DFT results

Calculations on the Sc-Au-Zn-Al compound ScAuZnAl (F-43m, #216) with DFT (PBEsol) yield a volume of the unit cell of 265.0 Å³ and a number of formula units Z of 4.

Calculations on the Sc-Pd compound ScPd$_{2}$ (I4/mmm, #139) with r2SCAN meta-GGA yield a cell volume (Z = 2) of 100.1 Å³.